Simulation summary

With r2SCAN, we obtain for CaZrGe2O7 (C2) an enthalpy of formation of -2.68 eV/atom.